DFT results

With r²SCAN, we obtain for CaO6Sr2Te in R-3 an energy above the hull (EAH) of 7 meV atom⁻¹, a cohesive energy of the solid of 5.11 eV per atom, a mass density of 5.22 g cm⁻³ and a SOC-corrected formation energy of -2.603 eV per atom.

Calculations on O12P4Sb in P21 with r²SCAN yield an energy above the hull (EAH) of 73 meV atom⁻¹, a cohesive energy of the solid of 4.96 eV per atom, a mass density of 2.87 g cm⁻³ and a SOC-corrected formation energy of -2.005 eV per atom.

Calculations on F6Fr2PdTl in Fm-3m with r²SCAN yield an energy above the hull (EAH) of 18 meV atom⁻¹, a mass density of 7.09 g cm⁻³ and a SOC-corrected formation energy of -2.220 eV per atom.

Calculations on Cl18Nb6Tl2V in R-3 with r2SCAN+U yield an energy above the hull (EAH) of 2 meV atom⁻¹, a mass density of 4.44 g cm⁻³ and a SOC-corrected formation energy of -1.487 eV per atom.

Calculations on Cu2O24P6SbTi3 in R3 with r2SCAN+U yield an energy above the hull (EAH) of 43 meV atom⁻¹, a mass density of 3.52 g cm⁻³ and a SOC-corrected formation energy of -2.443 eV per atom.

With r2SCAN+rVV10, we obtain for CdCl6KPu in P-31c an energy above the hull (EAH) of 53 meV atom⁻¹, a cohesive energy of the solid of 3.61 eV per atom, a mass density of 3.70 g cm⁻³ and a SOC-corrected formation energy of -2.063 eV per atom.

With r2SCAN+rVV10, we obtain for KRb2S4U in P2/m an energy above the hull (EAH) of 25 meV atom⁻¹, a cohesive energy of the solid of 4.20 eV per atom, a mass density of 4.03 g cm⁻³ and a SOC-corrected formation energy of -1.599 eV per atom.

Calculations on C10H10BrO5P in P-1 with r2SCAN+rVV10 yield an energy above the hull (EAH) of 172 meV atom⁻¹, a cohesive energy of the solid of 4.95 eV per atom and a mass density of 1.99 g cm⁻³.

Calculations on Br6CsNp in R-3m with r2SCAN+rVV10 yield an energy above the hull (EAH) of 46 meV atom⁻¹, a cohesive energy of the solid of 3.37 eV per atom, a mass density of 4.77 g cm⁻³ and a SOC-corrected formation energy of -1.563 eV per atom.

Calculations on F6SnTlV in P1 with r2SCAN+U yield an energy above the hull (EAH) of 42 meV atom⁻¹, a mass density of 5.47 g cm⁻³ and a SOC-corrected formation energy of -2.624 eV per atom.

Calculations on Ag2AlF5 in Cmcm with r²SCAN yield an energy above the hull (EAH) of 33 meV atom⁻¹, a cohesive energy of the solid of 4.23 eV per atom and a mass density of 5.47 g cm⁻³.

Calculations on C18H10BF2N3 in P-1 with r2SCAN+rVV10 yield an energy above the hull (EAH) of 219 meV atom⁻¹, a cohesive energy of the solid of 5.65 eV per atom and a mass density of 1.62 g cm⁻³.